{"formula": "Fe1 Li1 Ni2 Sb2", "sg": "No. 122", "xc": "DFT (r2SCAN)", "cell volume V (24 atoms) [Å³]": 394.6, "volume per atom [Å³]": 16.44}
{"formula": "ZnFe2(SeO4)4", "sg": "P-1", "xc": "r2SCAN+U", "cell volume V (69 atoms) [Å³]": 1084}
{"formula": "orthorhombic caesium lead bromide", "xc": "PET-OMat-S (machine-learned potential)", "cell volume V (Z = 4) [Å³]": 810.2, "volume per atom [Å³]": 40.51}
{"formula": "Al4CO4 (aluminium tetraoxycarbide)", "sg": "No. 8", "xc": "DFT (r2SCAN)", "cell volume V [Å³]": 223.4, "number of atoms in the cell": 18}
{"formula": "W4NiGaS8", "sg": "F-43m", "xc": "HSE12s", "cell volume V [Å³]": 951.7, "number of atoms in the cell": 56}
{"formula": "trigonal strontium digermanide", "xc": "optB88-vdW", "cell volume V (3 atoms) [Å³]": 76.98}
{"formula": "ReSi", "sg": "P213", "xc": "DFT (r2SCAN)", "cell volume V (8 atoms) [Å³]": 108.4, "volume per atom [Å³]": 13.55}
{"formula": "FePS3 (iron thiophosphate)", "sg": "No. 12", "xc": "r2SCAN+rVV10", "cell volume V (Z = 4) [Å³]": 387.2}
{"formula": "Cs4 I1 S4 Ta1", "sg": "No. 26", "xc": "DFT (r2SCAN)", "cell volume V [Å³]": 922.2, "number of formula units Z": 2}
{"formula": "In2 La1 Pd8", "sg": "No. 2", "xc": "PET-OMat-S (machine-learned potential)", "cell volume V [Å³]": 194.5, "number of formula units Z": 1}
{"formula": "TaAs2 (tantalum diarsenide)", "sg": "No. 181", "xc": "DFT (r2SCAN)", "cell volume V (Z = 3) [Å³]": 150.7, "volume per atom [Å³]": 16.74}
{"formula": "O4 Ti1 W1", "sg": "No. 65", "xc": "DFT-PBE", "cell volume V [Å³]": 132.5, "number of atoms in the cell": 12, "volume per atom [Å³]": 11.04}
{"formula": "Cr1 La2 O6", "sg": "No. 15", "xc": "DFT-PBEsol", "cell volume V [Å³]": 500.1, "number of atoms in the cell": 36}
{"formula": "Ag3 Cu1 Sc4", "sg": "No. 229", "xc": "DFT-PBE", "cell volume V [Å³]": 314.1, "number of atoms in the cell": 16}
{"formula": "Cd1 Pb1 Se1 Te1", "sg": "No. 160", "xc": "DFT (LDA)", "cell volume V (hexagonal axes) [Å³]": 321.2, "number of formula units Z": 3, "volume per atom [Å³]": 26.77}
{"formula": "Hf2N (dihafnium nitride)", "sg": "No. 141", "xc": "DFT (r2SCAN)", "cell volume V [Å³]": 186.5, "number of formula units Z": 4, "volume per atom [Å³]": 15.54}
{"formula": "ordered Ge0.5Si0.5", "sg": "No. 51", "xc": "DFT (r2SCAN)", "cell volume V [Å³]": 85.44, "number of atoms in the cell": 4, "volume per atom [Å³]": 21.36}
{"formula": "Pt1 Si1 Ti1", "sg": "No. 62", "xc": "DFT (r2SCAN)", "cell volume V [Å³]": 177.3, "number of atoms in the cell": 12, "volume per atom [Å³]": 14.77}
{"formula": "MgSn18S41", "sg": "P1", "xc": "r2SCAN+rVV10", "cell volume V [Å³]": 1488, "number of formula units Z": 1}
{"formula": "Cs2 Li1 Pa2 Se6", "sg": "No. 12", "xc": "r2SCAN+rVV10", "cell volume V (Z = 2) [Å³]": 753.7}
{"formula": "MgZn3O4", "sg": "Amm2", "xc": "CHGNet 0.3.0 (machine-learned potential)", "cell volume V [Å³]": 206.5, "number of formula units Z": 2}
{"formula": "U3ZrN4", "sg": "Cmmm", "xc": "DFT (r2SCAN)", "cell volume V (Z = 2) [Å³]": 222.9}
{"formula": "Au3 Pd1 Ti2", "sg": "No. 99", "xc": "DFT (r2SCAN)", "cell volume V [Å³]": 98.22, "number of atoms in the cell": 6, "volume per atom [Å³]": 16.37}
{"formula": "CuO (copper monoxide)", "sg": "No. 186", "xc": "DFT (LDA)", "cell volume V [Å³]": 43.08, "number of atoms in the cell": 4}